Simulation summary

Crystal  Symmetry  System  Functional  Remark  Result  expt.
BaCuFeS3  C2/m  -  r2SCAN  -  calculated least direct gap 1.20 eV  -
Ca3PbSn2  Cmcm  -  r2SCAN  -  shear modulus 23 GPa; Young's modulus 58 GPa  -
Br4CuMn  P2/c  -  r2SCAN+U+rVV10  -  largest atomic moment 4.41 μB; magnetisation 0.30 T; size of the spin polarisation at Fermi level 100 %; lead of parallel spins over the best other order 5 meV per magnetic atom  -
Mn5Rh4Te4  P-43m  -  r2SCAN+rVV10  -  density 8.39 g/cm³; cohesive energy 4.26 eV/atom; states at Fermi level 0.304 per eV per atom  -
Li2MnSeTe  R3m  -  r2SCAN  -  density 3.85 g/cm³; energy above competing phases 32 meV/atom; cohesive energy 3.30 eV/atom  -
CoFe  -  film with its surfaces parallel to the (100) planes, approximately 8 Å thick, with Pt on the outermost Fe sites  PBE  -  magnetic moment 1.9 μB/atom  -
MnO4Pd3  Cmmm  -  r2SCAN+U  -  density 7.17 g/cm³  -
CrLa3N3  P6_3/m  -  r2SCAN  -  calculated band gap 0.0 eV  -
K2MgTe2  Ibam  -  DD-r2SCANH with spin-orbit coupling  -  calculated band gap 4.2 eV  -
Cd  Fm-3m  -  LAK  doubtful  density of states within about 0.4 eV of the Fermi level 0.368 states/eV per atom  -
Rb3NaW2O8  P-3m1  -  r2SCAN  -  magnetic moment 0.0 μB/atom  -
RbBF4  F-43m  -  r2SCAN, of the electrons alone, at long wavelengths  -  birefringence 0.000; refractive index 1.334  RbBF4 (Pnma): refractive index 1.333 (at 589 nm)
InLiMgO3  Imm2  -  HSE06  -  calculated least direct gap 4.58 eV; density 5.27 g/cm³; energy above competing phases 16 meV/atom  -
Ba2VO(PO4)2·H2O  Cm  -  r2SCAN+U  -  largest atomic moment 0.73 μB; magnetisation 0.00 T; lead of parallel spins over the best other order -2 meV per magnetic atom  -
wurtzite CdS  -  pressurized to 2 GPa  PBEsol  -  hole mass (harmonic mean over directions) 0.323 m_e  CdS (P63mc) at ambient pressure: hole mass 0.8 m_e (density-of-states)
GeHfPo  P4/nmm  -  r2SCAN with spin-orbit coupling  -  band gap by r2SCAN with spin-orbit coupling 0.00 eV; topological band gap by r2SCAN 0.00 eV  -